Computed values

Within DFT-HSE06, orthorhombic ScInO₂Cl₂ [Pmm2, no. 25] is found to have a calculated band gap of 4.8 eV. Within PBE0, the La_Hf–Al_Zr pair in ordered Hf₀.₅Zr₀.₅O₂ [Pc, no. 7] (modeled as an ordered alloy) is found to have a binding energy for Al_Zr[1−] + La_Hf[1−] -> (Al_Zr-La_Hf)[2−] (> 0 is attractive) of 0.13 eV. CoAuS2 [P63/mmc] (at 300 K) was studied in DFT-r2SCAN, where its cubic anharmonic force as a percentage of the harmonic force at classical thermal displacements equals 15, its percentage contribution of four-phonon processes to the scattering of heat-carrying phonons equals 14 and its percentage of lattice thermal conductivity from wave-like tunnelling equals 0.00. CdReO4I [C2/m] was studied in r²SCAN shifted to the HSE06 gap, where its direct absorption onset at α = 1 μm⁻¹ equals 3.23 eV, its calculated onset energy in excess of the band gap E_g equals 0.24 eV, its direct absorption onset at α = 10 μm⁻¹ equals 4.39 eV, its absorption coefficient at 589 nm from direct transitions equals 0.00 per μm and its photovoltaic efficiency limit of a 0.5 μm film from direct optical transitions equals 2.9 %. tetragonal BaMoRuP₂ [I4̄m2, no. 119] was studied in DFT-r2SCAN, where its average atomic basin volume of barium from Bader analysis equals 26.2 Å³, its average atomic basin volume of molybdenum from Bader analysis equals 15.7 Å³, its average atomic basin volume of ruthenium from Bader analysis equals 18.1 Å³ and its average atomic basin volume of phosphorus from Bader analysis equals 21.7 Å³. Within r²SCAN+rVV10, bcc Cr(100)/orthorhombic KO(010) (remark: this method failed a lab check: work of separation) is found to have a work of separation (WoS) of 0.539 J/m^2. Within HSE06 + spin-orbit coupling, hole-type charge carriers in tetragonal Sr₂CuGaO₃S [P4/nmm, no. 129] is found to have a S (300 K, doping 1e+18 cm⁻³) of 598 μV/K, a S (300 K, doping 1e+19 cm⁻³) of 399 μV/K, a S (300 K, doping 1e+20 cm⁻³) of 201 μV/K and a S (300 K, doping 1e+21 cm⁻³) of 37 μV/K. Within DFT-r2SCAN, orthorhombic LaAuGa₂Al [Imm2, no. 44] is found to have an unscreened Drude plasma energy of 4.15 eV, an unscreened plasma energy (minimum over polarisation directions) of 3.77 eV, a lowest plasmon energy of 13.56 eV, a plasmonic quality factor −ε_1/ε_2 at 633 nm of 0.06, an opaque-surface solar absorptance α_sol of 41 % and a visible light transmittance of a 10 nm film of 19 %. BaSb2O6 [Fddd] was studied in DFT-r2SCAN, where its max. phonon frequency equals 709 cm⁻¹. monoclinic Fe₂P₃O₁₀ [P2₁/m, no. 11] was studied in r²SCAN+U, where its shear modulus of elasticity equals 47 GPa and its elastic modulus (E) equals 123 GPa. the β-Al₀.₇₅In₀.₂₅GaO₃/β-Al₁.₂₅Ga₀.₇₅O₃ heterojunction, (010) orientation, at the in-plane lattice constant of β-Ga₂O₃ was studied in a dielectric-dependent hybrid + spin-orbit coupling, where its CBO (β-Al₁.₂₅Ga₀.₇₅O₃ − β-Al₀.₇₅In₀.₂₅GaO₃) equals 0.772 eV, its calculated energy gap of β-Al₀.₇₅In₀.₂₅GaO₃ equals 5.541 eV and its calculated energy gap of β-Al₁.₂₅Ga₀.₇₅O₃ equals 6.367 eV. Ge2MoF8 [P-1] was studied in r²SCAN+U+rVV10, where its average volume per atom equals 14 Å³ per atom.